Computed values

Within DFT (r2SCAN), LaNiSb2 (I4/mmm) is found to have an energy above hull of 54 meV/atom, a cohesive energy of 4.26 eV/atom, a states at Fermi level of 0.66 per eV per atom, an unenhanced Sommerfeld coefficient of 6.24 mJ/(mol K²), a density of 7.43 g/cm³ and a formation energy with spin-orbit coupling of -0.841 eV/atom. Within r²SCAN+rVV10, CdCe₃K₃S₈ (No. 12) is found to have an energy above hull of 84 meV/atom, a cohesive energy of 4.54 eV/atom, a states at Fermi level of 0.90 per eV per atom, an unenhanced Sommerfeld coefficient of 31.9 mJ/(mol K²) and a density of 3.54 g/cm³. Within PBEsol+DMFT, AlRu₂W (110) (No. 123) (film thickness 4.2 Å) is found to have an electronic heat capacity coefficient γ of 5.716 mJ/(mol K²). Hf3FeAl3Ge2 (P-62m) was studied in DFT (r2SCAN), where its energy above hull equals 38 meV/atom, its cohesive energy equals 5.22 eV/atom, its states at Fermi level equals 0.53 per eV per atom, its unenhanced Sommerfeld coefficient equals 11.16 mJ/(mol K²), its density equals 9.13 g/cm³ and its formation energy with spin-orbit coupling equals -0.527 eV/atom. Os₂IrTe₆ (No. 62) (element: Te) was studied in a learned potential, harmonic, on a structure that the potential relaxed and DFT didn't, where its ratio of the lowest phonon gap's upper edge to its lower (1 if there is no gap) by a learned potential equals 1, its zero-point energy by a learned potential equals 28.5 meV per atom, its vibrational entropy at 298 K by a learned potential equals 312.3 J/(mol K), its mean frequency of Te's vibrations by a learned potential equals 156 cm⁻¹ and its root-mean-square displacement of Te along one axis at 298 K by a learned potential equals 0.064 Å. Within PBEsol+DMFT, infinite-layer SrCuO2 (P4/mmm) is found to have an electronic heat capacity coefficient γ of 2.848 mJ/(mol K²). Measurements on AlTi4N3 (P63/mmc) find a band gap of 0 eV (a metal, no gap) and a Sommerfeld coefficient of 8.08 mJ/(mol K²). Within r²SCAN+DMFT at 600 K with a fixed double counting, paramagnetic, AlTi4N3 (P63/mmc) is found to have a paramagnet's gap by DMFT of 0.0 eV, a mass enhancement by DMFT of 1.16, an electronic heat capacity coefficient γ by DMFT, per formula unit of 2.7 mJ/(mol K²), a largest instantaneous local moment along one axis by DMFT of 1.54 μB and a paramagnet's largest lasting local moment along one axis by DMFT of 0.06 μB. Al₂SbBi (No. 122) was studied in PET-OMAD-S (machine-learned potential), where its lowest optical phonon at the zone centre (negative if imaginary) equals 48.94 cm⁻¹, its mean linear thermal expansion coefficient at 300 K equals 5.190 10⁻⁶/K, its mean Grüneisen parameter at 300 K equals 0.573, its heat capacity at constant pressure at 300 K equals 92.36 J/(mol K) and its entropy at 298.15 K equals 144.64 J/(mol K). Zr₆C₂NSe₃ (No. 12) was studied in DFT (r2SCAN), where its energy above hull equals 92 meV/atom, its cohesive energy equals 6.56 eV/atom, its states at Fermi level equals 0.56 per eV per atom, its unenhanced Sommerfeld coefficient equals 16.0 mJ/(mol K²) and its density equals 6.89 g/cm³. Within DFT (r2SCAN), Eu₃B₂O₆ (No. 15) is found to have an isochoric heat capacity (50 K) of 48 J/(mol K), an isochoric heat capacity (100 K) of 106 J/(mol K), an isochoric heat capacity (200 K) of 163 J/(mol K), an isochoric heat capacity (298 K) of 194 J/(mol K), an isochoric heat capacity (600 K) of 241 J/(mol K) and an isochoric heat capacity (1000 K) of 261 J/(mol K). Ca2NiRh2 (Immm) was studied in DFT (r2SCAN), where its energy above hull equals 60 meV/atom, its cohesive energy equals 4.25 eV/atom, its states at Fermi level equals 0.53 per eV per atom, its unenhanced Sommerfeld coefficient equals 6.30 mJ/(mol K²) and its density equals 5.90 g/cm³. NiCo2 (Fd-3m) was studied in PBEsol+DMFT, where its electronic heat capacity coefficient γ equals 92.58 mJ/(mol K²).